First-principles data

Compound, Symmetry, System, Functional, Result
ordered MgSn0.5Ge0.5P2, I-4, holes, HSE06 + spin-orbit coupling, maximum power factor divided by relaxation time at 300 K with a Seebeck coefficient magnitude of at least 100 μV/K 14 ×10¹⁰ W/(m K² s)
Ag2HgSiTe3Se, Cm, holes, HSE06 + spin-orbit coupling, maximum power factor divided by relaxation time at 300 K 6.4 ×10¹⁰ W/(m K² s); maximum power factor divided by relaxation time at 600 K 21 ×10¹⁰ W/(m K² s); maximum power factor divided by relaxation time at 900 K 37 ×10¹⁰ W/(m K² s)